DFT results

Al12LaPd6 (No. 166)
functional: r2SCAN meta-GGA
bulk modulus: 115 GPa

Ba3HfO9Ti2 (No. 38)
functional: GGA-PBEsol
bulk modulus: 140 GPa

Al2C2MnMo3 (No. 156)
functional: r2SCAN meta-GGA
bulk modulus: 180 GPa

Hf2CoAl3 (P63/mmc)
functional: r2SCAN meta-GGA
bulk modulus: 137 GPa

Ac5Rh2O12 (C2/m)
functional: r2SCAN meta-GGA
bulk modulus: 127 GPa

Rb2SnTe4 (No. 62)
functional: r2SCAN meta-GGA
bulk modulus: 14 GPa

Ca2PdGa3Al4 (P-4m2)
functional: r2SCAN meta-GGA
bulk modulus: 72 GPa

Al3Mg2Pd (No. 194)
functional: r2SCAN meta-GGA
bulk modulus: 92 GPa

double perovskite Cl6Cs2NaTb
functional: r2SCAN+rVV10
bulk modulus: 25 GPa

Fe3PtRh2 (No. 123)
functional: r2SCAN meta-GGA
bulk modulus: 214 GPa

Co2Fe6NiPt3 (No. 38)
functional: EAM (force field)
bulk modulus: 168 GPa

Ti2Pt2InSb (I-42d)
functional: PET-OMat-S (machine-learned potential)
bulk modulus: 129 GPa

Cr3Na4O14U (No. 2)
functional: r2SCAN meta-GGA
bulk modulus: 31 GPa

Cr3Nb7 (C2/m)
functional: GGA-PBEsol
bulk modulus: 199 GPa

NbRu6Al5 (Immm)
functional: r2SCAN meta-GGA
bulk modulus: 229 GPa

Hg2Zn3Se2STe2 (Cm)
functional: Stillinger-Weber (force field)
bulk modulus: 66 GPa